Computed values

* Na$_{3}$BrCl$_{2}$ in P-3m1: r²SCAN shifted to the HSE06 gap direct absorption edge (α = 1 μm⁻¹) 5.62 eV, calculated excess of the optical onset over the energy gap 0.08 eV, direct absorption edge (α = 10 μm⁻¹) 6.81 eV, α$_{direct}$ at λ = 589 nm 0.00 per μm, ideal solar cell efficiency for a 0.5 μm thick absorber with direct absorption only 0.0 %
* CrBr2 in C2/m: r²SCAN+U+rVV10 shifted to the HSE06 gap direct absorption edge (α = 1 μm⁻¹) 3.23 eV, calculated excess of the optical onset over the energy gap 0.07 eV, direct absorption edge (α = 10 μm⁻¹) 4.74 eV, α$_{direct}$ at λ = 589 nm 0.00 per μm, ideal solar cell efficiency for a 0.5 μm thick absorber with direct absorption only 1.7 %
* ordered Ba$_{0.75}$Sr$_{0.25}$CoO$_{3}$ in Pmm2: r²SCAN+U shifted to the HSE06 gap direct absorption edge (α = 1 μm⁻¹) 2.94 eV, calculated excess of the optical onset over the energy gap 0.14 eV, direct absorption edge (α = 10 μm⁻¹) 3.13 eV, α$_{direct}$ at λ = 589 nm 0.00 per μm, ideal solar cell efficiency for a 0.5 μm thick absorber with direct absorption only 5.2 %
* C$_{12}$H$_{8}$CuN$_{10}$ in P2$_{1}$/c: r²SCAN+rVV10 shifted to the HSE06 gap direct absorption edge (α = 1 μm⁻¹) 4.44 eV, calculated excess of the optical onset over the energy gap 0.44 eV, direct absorption edge (α = 10 μm⁻¹) 5.22 eV, α$_{direct}$ at λ = 589 nm 0.00 per μm, ideal solar cell efficiency for a 0.5 μm thick absorber with direct absorption only 0.0 %
* K2ZrV2O8 in P-3: r²SCAN shifted to the HSE06 gap direct absorption edge (α = 1 μm⁻¹) 5.13 eV, calculated excess of the optical onset over the energy gap 0.10 eV, direct absorption edge (α = 10 μm⁻¹) 5.22 eV, α$_{direct}$ at λ = 589 nm 0.00 per μm, ideal solar cell efficiency for a 0.5 μm thick absorber with direct absorption only 0.0 %
* C$_{11}$H$_{8}$AuCl$_{2}$N in Cc: r²SCAN+rVV10 shifted to the HSE06 gap direct absorption edge (α = 1 μm⁻¹) 3.55 eV, calculated excess of the optical onset over the energy gap 0.11 eV, direct absorption edge (α = 10 μm⁻¹) 3.74 eV, α$_{direct}$ at λ = 589 nm 0.00 per μm, ideal solar cell efficiency for a 0.5 μm thick absorber with direct absorption only 1.1 %
* K$_{2}$LiAsO$_{4}$ in C2/m: r²SCAN shifted to the HSE06 gap direct absorption edge (α = 1 μm⁻¹) 6.60 eV, calculated excess of the optical onset over the energy gap 0.66 eV, direct absorption edge (α = 10 μm⁻¹) 6.96 eV, α$_{direct}$ at λ = 589 nm 0.00 per μm, ideal solar cell efficiency for a 0.5 μm thick absorber with direct absorption only 0.0 %
* SrZrSi$_{2}$O$_{7}$ in C2: r²SCAN shifted to the HSE06 gap direct absorption edge (α = 1 μm⁻¹) 6.62 eV, calculated excess of the optical onset over the energy gap 0.15 eV, direct absorption edge (α = 10 μm⁻¹) 6.84 eV, α$_{direct}$ at λ = 589 nm 0.00 per μm, ideal solar cell efficiency for a 0.5 μm thick absorber with direct absorption only 0.0 %
* beta-copper tetraborate: r²SCAN shifted to the HSE06 gap direct absorption edge (α = 1 μm⁻¹) 4.60 eV, calculated excess of the optical onset over the energy gap 0.26 eV, direct absorption edge (α = 10 μm⁻¹) 4.75 eV, α$_{direct}$ at λ = 589 nm 0.00 per μm, ideal solar cell efficiency for a 0.5 μm thick absorber with direct absorption only 0.0 %
* MgZnSeS in R3m: r²SCAN shifted to the HSE06 gap direct absorption edge (α = 1 μm⁻¹) 3.06 eV, calculated excess of the optical onset over the energy gap 0.03 eV, direct absorption edge (α = 10 μm⁻¹) 4.02 eV, α$_{direct}$ at λ = 589 nm 0.00 per μm, ideal solar cell efficiency for a 0.5 μm thick absorber with direct absorption only 3.8 %
* TlBe$_{2}$PuF$_{8}$ in R-3: r²SCAN shifted to the HSE06 gap direct absorption edge (α = 1 μm⁻¹) 6.53 eV, calculated excess of the optical onset over the energy gap 2.74 eV, direct absorption edge (α = 10 μm⁻¹) 6.93 eV, α$_{direct}$ at λ = 589 nm 0.00 per μm, ideal solar cell efficiency for a 0.5 μm thick absorber with direct absorption only 0.0 %
* Ag2Hf(BO3)2 in C2/m: r²SCAN shifted to the HSE06 gap direct absorption edge (α = 1 μm⁻¹) 3.86 eV, calculated excess of the optical onset over the energy gap 0.91 eV, direct absorption edge (α = 10 μm⁻¹) 5.42 eV, α$_{direct}$ at λ = 589 nm 0.00 per μm, ideal solar cell efficiency for a 0.5 μm thick absorber with direct absorption only 0.5 %
* orthorhombic perovskite lanthanum gallate: r²SCAN shifted to the HSE06 gap direct absorption edge (α = 1 μm⁻¹) 5.59 eV, calculated excess of the optical onset over the energy gap 0.17 eV, direct absorption edge (α = 10 μm⁻¹) 6.24 eV, α$_{direct}$ at λ = 589 nm 0.00 per μm, ideal solar cell efficiency for a 0.5 μm thick absorber with direct absorption only 0.0 %
* RbK2VF5 in Immm: r²SCAN+U shifted to the HSE06 gap direct absorption edge (α = 1 μm⁻¹) 4.46 eV, calculated excess of the optical onset over the energy gap 1.62 eV, α$_{direct}$ at λ = 589 nm 0.00 per μm, ideal solar cell efficiency for a 0.5 μm thick absorber with direct absorption only 0.2 %
* CsCuCdS$_{2}$ in Cmme: r²SCAN+rVV10 shifted to the HSE06 gap direct absorption edge (α = 1 μm⁻¹) 3.71 eV, calculated excess of the optical onset over the energy gap 0.48 eV, direct absorption edge (α = 10 μm⁻¹) 4.24 eV, α$_{direct}$ at λ = 589 nm 0.00 per μm, ideal solar cell efficiency for a 0.5 μm thick absorber with direct absorption only 0.6 %
* CdCoP$_{2}$O$_{7}$ in P1: r²SCAN+U shifted to the HSE06 gap direct absorption edge (α = 1 μm⁻¹) 5.47 eV, calculated excess of the optical onset over the energy gap 0.69 eV, direct absorption edge (α = 10 μm⁻¹) 6.63 eV, α$_{direct}$ at λ = 589 nm 0.00 per μm, ideal solar cell efficiency for a 0.5 μm thick absorber with direct absorption only 0.0 %
* CaFe(SO$_{4}$)$_{2}$ in C2/m: r²SCAN+U shifted to the HSE06 gap direct absorption edge (α = 1 μm⁻¹) 4.32 eV, calculated excess of the optical onset over the energy gap 0.27 eV, direct absorption edge (α = 10 μm⁻¹) 6.20 eV, α$_{direct}$ at λ = 589 nm 0.00 per μm, ideal solar cell efficiency for a 0.5 μm thick absorber with direct absorption only 0.0 %
* KGdSe$_{2}$ in R-3m: r²SCAN+rVV10 shifted to the HSE06 gap direct absorption edge (α = 1 μm⁻¹) 3.28 eV, calculated excess of the optical onset over the energy gap 0.53 eV, direct absorption edge (α = 10 μm⁻¹) 3.45 eV, α$_{direct}$ at λ = 589 nm 0.00 per μm, ideal solar cell efficiency for a 0.5 μm thick absorber with direct absorption only 2.0 %
* Ra$_{3}$Ir$_{2}$H$_{12}$ in P-3m1: r²SCAN shifted to the HSE06 gap + SOC direct absorption edge (α = 1 μm⁻¹) 4.27 eV, calculated excess of the optical onset over the energy gap 0.21 eV, direct absorption edge (α = 10 μm⁻¹) 5.05 eV, α$_{direct}$ at λ = 589 nm 0.00 per μm, ideal solar cell efficiency for a 0.5 μm thick absorber with direct absorption only 0.0 %
* RbLiMo$_{3}$O$_{10}$ in Pnma: r²SCAN shifted to the HSE06 gap direct absorption edge (α = 1 μm⁻¹) 4.42 eV, calculated excess of the optical onset over the energy gap 0.22 eV, direct absorption edge (α = 10 μm⁻¹) 4.63 eV, α$_{direct}$ at λ = 589 nm 0.00 per μm, ideal solar cell efficiency for a 0.5 μm thick absorber with direct absorption only 0.0 %
* Ba$_{3}$V(BO$_{3}$)$_{3}$ in R-3: r²SCAN+U shifted to the HSE06 gap direct absorption edge (α = 1 μm⁻¹) 4.84 eV, calculated excess of the optical onset over the energy gap 1.70 eV, direct absorption edge (α = 10 μm⁻¹) 7.02 eV, α$_{direct}$ at λ = 589 nm 0.00 per μm, ideal solar cell efficiency for a 0.5 μm thick absorber with direct absorption only 0.2 %
* DyTmH$_{2}$Cl$_{4}$ in P-6m2: r²SCAN+rVV10 shifted to the HSE06 gap (remark: 4f levels left out) direct absorption edge (α = 1 μm⁻¹) 5.41 eV, calculated excess of the optical onset over the energy gap 0.01 eV, direct absorption edge (α = 10 μm⁻¹) 5.70 eV, α$_{direct}$ at λ = 589 nm 0.00 per μm, ideal solar cell efficiency for a 0.5 μm thick absorber with direct absorption only 0.0 %
* RbIn$_{2}$NpI$_{6}$ in R3: r²SCAN+rVV10 shifted to the HSE06 gap direct absorption edge (α = 1 μm⁻¹) 3.30 eV, calculated excess of the optical onset over the energy gap 0.49 eV, direct absorption edge (α = 10 μm⁻¹) 4.06 eV, α$_{direct}$ at λ = 589 nm 0.00 per μm, ideal solar cell efficiency for a 0.5 μm thick absorber with direct absorption only 1.8 %
* α-cobalt metavanadate in C2/m: r²SCAN+U shifted to the HSE06 gap direct absorption edge (α = 1 μm⁻¹) 3.25 eV, calculated excess of the optical onset over the energy gap 0.02 eV, direct absorption edge (α = 10 μm⁻¹) 3.44 eV, α$_{direct}$ at λ = 589 nm 0.00 per μm, ideal solar cell efficiency for a 0.5 μm thick absorber with direct absorption only 2.5 %
* LaCe3O4Br4 in Amm2: r²SCAN+rVV10 shifted to the HSE06 gap direct absorption edge (α = 1 μm⁻¹) 3.64 eV, calculated excess of the optical onset over the energy gap 0.35 eV, direct absorption edge (α = 10 μm⁻¹) 7.00 eV, α$_{direct}$ at λ = 589 nm 0.00 per μm, ideal solar cell efficiency for a 0.5 μm thick absorber with direct absorption only 0.9 %
* La2OS2 in Cmc21: r²SCAN shifted to the HSE06 gap direct absorption edge (α = 1 μm⁻¹) 3.33 eV, calculated excess of the optical onset over the energy gap 0.25 eV, direct absorption edge (α = 10 μm⁻¹) 3.83 eV, α$_{direct}$ at λ = 589 nm 0.00 per μm, ideal solar cell efficiency for a 0.5 μm thick absorber with direct absorption only 2.2 %
* ordered Na$_{0.5}$Li$_{0.5}$CuF$_{4}$ in I422: r²SCAN shifted to the HSE06 gap direct absorption edge (α = 1 μm⁻¹) 4.04 eV, calculated excess of the optical onset over the energy gap 0.20 eV, direct absorption edge (α = 10 μm⁻¹) 4.15 eV, α$_{direct}$ at λ = 589 nm 0.00 per μm, ideal solar cell efficiency for a 0.5 μm thick absorber with direct absorption only 0.0 %
* Li$_{5}$AsS$_{4}$Br$_{2}$ in Amm2: r²SCAN shifted to the HSE06 gap direct absorption edge (α = 1 μm⁻¹) 3.57 eV, calculated excess of the optical onset over the energy gap 0.35 eV, direct absorption edge (α = 10 μm⁻¹) 3.96 eV, α$_{direct}$ at λ = 589 nm 0.00 per μm, ideal solar cell efficiency for a 0.5 μm thick absorber with direct absorption only 1.2 %
* CsBi(SO4)2 in R-3: r²SCAN shifted to the HSE06 gap direct absorption edge (α = 1 μm⁻¹) 6.03 eV, calculated excess of the optical onset over the energy gap 0.05 eV, direct absorption edge (α = 10 μm⁻¹) 6.10 eV, α$_{direct}$ at λ = 589 nm 0.00 per μm, ideal solar cell efficiency for a 0.5 μm thick absorber with direct absorption only 0.0 %
* Ra$_{2}$AcTaO$_{6}$ in C2/m: r²SCAN shifted to the HSE06 gap direct absorption edge (α = 1 μm⁻¹) 5.50 eV, calculated excess of the optical onset over the energy gap 0.49 eV, direct absorption edge (α = 10 μm⁻¹) 6.08 eV, α$_{direct}$ at λ = 589 nm 0.00 per μm, ideal solar cell efficiency for a 0.5 μm thick absorber with direct absorption only 0.0 %
* NaCdVO$_{4}$ in Cmcm: r²SCAN shifted to the HSE06 gap direct absorption edge (α = 1 μm⁻¹) 4.85 eV, calculated excess of the optical onset over the energy gap 0.49 eV, direct absorption edge (α = 10 μm⁻¹) 5.15 eV, α$_{direct}$ at λ = 589 nm 0.00 per μm, ideal solar cell efficiency for a 0.5 μm thick absorber with direct absorption only 0.0 %
* Al(SeH)Se in Pm: r²SCAN+rVV10 shifted to the HSE06 gap direct absorption edge (α = 1 μm⁻¹) 4.04 eV, calculated excess of the optical onset over the energy gap 0.24 eV, direct absorption edge (α = 10 μm⁻¹) 4.47 eV, α$_{direct}$ at λ = 589 nm 0.00 per μm, ideal solar cell efficiency for a 0.5 μm thick absorber with direct absorption only 0.0 %